DFT results

Task: estimate the HSE06 result for La2Cu2S5 [P42/m].
Answer: unit cell volume (18 atoms) 399.2 Å³

Q: What does r2SCANh give for cubic Mg₁₆SiC₇ [Fm-3m, #225]?
A: The unit cell volume (Z = 4) is 1359 Å³ and the volume per atom is 14.16 Å³.

Q: What does MACE-MPA-0 (machine-learned potential) give for Ba2SrHf3O9 [Cmmm]?
A: The unit cell volume is 439.3 Å³ and the number of atoms in the cell is 30.

Task: estimate the vdW-DF result for orthorhombic Pb₂SnSSe₂ [Imm2, #44].
Answer: unit cell volume (Z = 2) 366.2 Å³

Task: estimate the r²SCAN result for Ti10Mn8FeCu [I4/mmm] (remark: doubtful: the cells may be in different spin or electronic states, so their differences needn't come from the stated change).
Answer: unit cell volume 522.6 Å³ and number of atoms in the cell 40

Q: What does LDA give for RhCoAl2 [P4/mmm]?
A: The unit cell volume (4 atoms) is 47.81 Å³.

Task: estimate the LDA result for IrPS [Pmn21].
Answer: unit cell volume 91.69 Å³ and number of atoms in the cell 6

Q: What does PET-MAD-S 1.6 (machine-learned potential) give for trigonal YScAlN₃ [P3m1, #156]?
A: The unit cell volume (6 atoms) is 68.19 Å³.

Q: What does r²SCAN give for half-Heusler TiRhSb?
A: The unit cell volume (12 atoms) is 227.9 Å³.

Task: estimate the HSE06 result for rhombohedral Gd₂N [R-3m, #166].
Answer: unit cell volume (hexagonal axes) 199.3 Å³ and number of atoms in the cell 9

Task: estimate the r2SCAN+rVV10 result for Ag16Sn7TaTe8S16 [P1].
Answer: unit cell volume (Z = 1) 1251 Å³ and volume per atom 26.06 Å³

Q: What does r²SCAN give for orthorhombic Ti₂O₂N [Pmmn, #59]?
A: The unit cell volume is 209.8 Å³ and the number of formula units Z is 4.

Task: estimate the r²SCAN result for monoclinic Cs₂PoSeS [Cc, #9].
Answer: unit cell volume (20 atoms) 770.6 Å³

Q: What does PET-OMat-S (machine-learned potential) give for hexagonal Co₃Ni [P6₃/mmc, #194]?
A: The unit cell volume is 86.20 Å³, the number of atoms in the cell is 8 and the volume per atom is 10.78 Å³.

Task: estimate the MACE-MPA-0 (machine-learned potential) result for triclinic CuAgIn₂Se₂Te₂ [P1, #1].
Answer: unit cell volume 240.6 Å³ and number of atoms in the cell 8

Task: estimate the r2SCAN+SOC result for tetragonal ordered Zr₄Zn₀.₅Cd₀.₅Ga [P422, #89].
Answer: unit cell volume (12 atoms) 249.4 Å³

Task: estimate the r²SCAN result for hexagonal Nb₄AuAlC₂ [P-6m2, #187].
Answer: unit cell volume (8 atoms) 118.4 Å³ and volume per atom 14.80 Å³

Q: What does r²SCAN give for CrNiP2 [P63/mmc]?
A: The unit cell volume (Z = 2) is 100.2 Å³.

Q: What does PBEsol give for TiAuGa2 [P4/mmm]?
A: The unit cell volume is 62.46 Å³ and the number of formula units Z is 1.

Q: What does SevenNet-0 (machine-learned potential) give for In3Ga2P5 [I-4m2]?
A: The unit cell volume (20 atoms) is 480.0 Å³.

Q: What does r²SCAN give for monoclinic Al₄Se₃S₂ [C2/m, #12]?
A: The unit cell volume is 352.5 Å³ and the number of atoms in the cell is 18.

Q: What does r2SCAN+U give for tetragonal Ba₃MoTc₂O₉ [P4/mmm, #123]?
A: The unit cell volume is 199.3 Å³ and the number of formula units Z is 1.

Task: estimate the PBEsol result for monoclinic Ga₃AlAs₃Sb [Cm, #8].
Answer: unit cell volume 390.8 Å³, number of formula units Z 2 and volume per atom 24.43 Å³

Task: estimate the PBEsol result for hexagonal CsCl [P6₃/mmc, #194].
Answer: unit cell volume 201.3 Å³, number of formula units Z 2 and volume per atom 50.33 Å³

Task: estimate the SevenNet-0 (machine-learned potential) result for hexagonal Pd₂Ge [P6₃/mmc, #194].
Answer: unit cell volume (Z = 2) 91.97 Å³ and volume per atom 15.33 Å³

Q: What does r2SCAN+rVV10 give for trigonal Ga₂AlGe₃As₃O₁₈ [P321, #150]?
A: The unit cell volume (Z = 1) is 242.2 Å³ and the volume per atom is 8.970 Å³.

Q: What does SevenNet-0 (machine-learned potential) give for cubic SrRuO3 [Pm-3m] (remark: not the ground state)?
A: The unit cell volume (Z = 1) is 63.11 Å³.

Task: estimate the PBE+D3(BJ) result for hexagonal Cs₂Zn₃N₂Te [P6/mmm, #191].
Answer: unit cell volume (8 atoms) 237.3 Å³ and volume per atom 29.66 Å³

Task: estimate the r²SCAN result for tetragonal CuIn [P4/mmm, #123].
Answer: unit cell volume (2 atoms) 34.04 Å³ and volume per atom 17.02 Å³

Q: What does r²SCAN give for tetragonal AlHSe [P4₂/mmc, #131]?
A: The unit cell volume (Z = 2) is 90.90 Å³ and the volume per atom is 15.15 Å³.

Task: estimate the SevenNet-l3i5 (machine-learned potential) result for orthorhombic HfNb₃Pt₈ [Immm, #71].
Answer: unit cell volume (Z = 2) 403.4 Å³

Q: What does PBEsol give for rhombohedral HfTi₄C₂N₃ [R3m, #160]?
A: The unit cell volume (hexagonal axes, Z = 3) is 300.3 Å³.